Computed values

According to DFT (r2SCAN), GaB2P3 (P3m1) has a cell volume V of 85.88 Å³ and a number of formula units Z of 1. At the DFT (r2SCAN) level, Cu6Ir (R-3m) shows a cell volume V (hexagonal axes, Z = 3) of 253.5 Å³. According to DFT (r2SCAN), Co2MoTa (Cmmm) has a cell volume V (8 atoms) of 106.1 Å³ and a volume per atom of 13.26 Å³. At the DFT (r2SCAN) level, Tm2Hf2O7 (Ama2) shows a unit-cell volume of 550.4 Å³ and a number of formula units Z of 4. According to DFT (r2SCAN), Sc5La2Ba3O13 (P4/mmm) has a unit cell volume (23 atoms) of 340.6 Å³. At the hybrid DFT (HSE06) level, AuRuF6 (R-3) (remark: not the ground state) shows a unit cell volume (hexagonal axes, Z = 3) of 419.9 Å³ and a volume per atom of 17.50 Å³. According to DFT (r2SCAN), SnZnDy (P6_3/mmc) has a conventional cell volume (12 atoms) of 274.4 Å³ and a volume per atom of 22.87 Å³. At the rev-vdW-DF2 level, GaInO3 (Cmc2_1) shows a volume of the conventional unit cell of 254.0 Å³ and a number of atoms in the cell of 20. At the DFT (r2SCAN) level, YFe2SiC (Cmcm) shows a volume of the unit cell of 271.4 Å³ and a number of formula units Z of 4. According to DFT-PBEsol, Hg3STe2 (Imm2) has a unit cell volume (12 atoms) of 374.2 Å³. According to PET-MAD-S 1.6 (machine-learned potential), PbGeSi6 (R3m) has a unit cell volume (hexagonal axes, Z = 3) of 542.7 Å³. According to DFT (r2SCAN), Ga2AlSb3 (Imm2) has a unit cell volume (Z = 2) of 349.4 Å³ and a volume per atom of 29.12 Å³. At the DFT-PBE level, InGaNAs (R3m) shows a conventional cell volume (hexagonal axes, Z = 3) of 236.9 Å³. At the r2SCAN+rVV10 level, InAg2As (P2_1) shows a volume of the unit cell (Z = 12) of 1076 Å³ and a volume per atom of 22.42 Å³. At the r2SCAN+SOC level, WVGe4 (C2/m) shows a unit cell volume (12 atoms) of 177.2 Å³. At the rVV10 level, Sb2Te3 (C2/m) shows a volume of the conventional unit cell (Z = 2) of 341.7 Å³ and a volume per atom of 34.17 Å³. According to r2SCAN+rVV10, AuNa3Te2 (R-3c) has a volume of the unit cell (hexagonal axes, 36 atoms) of 1095 Å³. According to PET-OMAD-S (machine-learned potential), InB2Sb3 (Imm2) has a unit cell volume of 265.8 Å³ and a number of atoms in the cell of 12. According to MACE-MPA-0 (machine-learned potential), PtNaKAs2 (Cmcm) has a volume of the unit cell (20 atoms) of 511.6 Å³. According to r2SCAN+U, InNi3IO8 (R-3m) has a unit cell volume (hexagonal axes, Z = 3) of 549.5 Å³. According to r2SCAN+U, VRbFr2F6 (R-3m) has a unit cell volume (hexagonal axes, Z = 3) of 605.4 Å³. At the WC level, Ga2AsSb (P3m1) shows a conventional cell volume of 104.6 Å³ and a number of formula units Z of 1. At the DFT (r2SCAN) level, D019 Mn3Ge shows a cell volume V of 109.3 Å³, a number of atoms in the cell of 8 and a volume per atom of 13.66 Å³. At the PET-OMat-S (machine-learned potential) level, MnP-type NiSi shows a unit cell volume (Z = 4) of 96.94 Å³.